Formula & Symmetry & System & Theory & Result \\
\hline
cadmium zinc tungsten oxide CdZnW2O8 & P2 & -1.5% (100) biaxial strain & PET-OMat-S (machine-learned potential) & energy difference ΔE with respect to the unstrained lattice 3.455 meV per atom; avg. in-plane stress (+ = tension) -2.969 GPa \\
zinc-blende ZnTe & - & +1% (111) biaxial strain & bond-order (force field) & energy difference ΔE with respect to the unstrained lattice 1.632 meV per atom; avg. in-plane stress (+ = tension) 0.936 GPa \\
ZnSiN2 & R3m & +4.5% biaxial strain in the (11-20) plane, other dimensions held & GGA-PBE & energy difference ΔE with respect to the unstrained lattice 47.16 meV per atom; avg. in-plane stress (+ = tension) 13.18 GPa \\
zinc-blende InP & - & +1.5% strain along the [001] axis, no transverse cell relaxation & GGA-PBEsol & energy difference ΔE with respect to the unstrained lattice 1.635 meV per atom; stress along the uniaxial loading direction (positive for tension) 1.397 GPa \\
B2NAs & P-4m2 & +2% (001) biaxial strain & r2SCAN+rVV10 & energy difference ΔE with respect to the unstrained lattice 10.10 meV per atom; avg. in-plane stress (+ = tension) 8.427 GPa \\
hexagonal ZnS & - & +1% [0001] uniaxial strain & Stillinger-Weber (force field) & energy difference ΔE with respect to the unstrained lattice 0.374 meV per atom; stress along the uniaxial loading direction (positive for tension) 0.613 GPa \\
delafossite InAgO2 & R-3m & +3.6% (0001) biaxial strain, out-of-plane dimension fixed & PET-MAD-S 1.6 (machine-learned potential) & energy difference ΔE with respect to the unstrained lattice 26.41 meV per atom; avg. in-plane stress (+ = tension) 7.398 GPa \\
Nb2Li16N8O & R-3 & +1.5% (11-20) biaxial strain, out-of-plane dimension fixed & PET-OMat-S (machine-learned potential) & energy difference ΔE with respect to the unstrained lattice 2.603 meV per atom; avg. in-plane stress (+ = tension) 2.734 GPa \\
Ge3Si & P-4m2 & +3% (001) biaxial strain & Tersoff (force field) & energy difference ΔE with respect to the unstrained lattice 17.88 meV per atom; avg. in-plane stress (+ = tension) 4.185 GPa \\
Pb3S2Se & P-3m1 & -1.6% (0001) biaxial strain & DFT-LDA & energy difference ΔE with respect to the unstrained lattice 3.762 meV per atom; avg. in-plane stress (+ = tension) -1.401 GPa \\
tetragonal BaO2 & - & shear strain of +1.5% between the [110] and [001] directions & r²SCAN & energy difference ΔE with respect to the unstrained lattice 0.393 meV per atom; σ_shear 0.466 GPa \\
YScFe4 & F-43m & -1% biaxial strain in the (001) plane & SevenNet-l3i5 (machine-learned potential) & energy difference ΔE with respect to the unstrained lattice 1.276 meV per atom; avg. in-plane stress (+ = tension) -1.366 GPa \\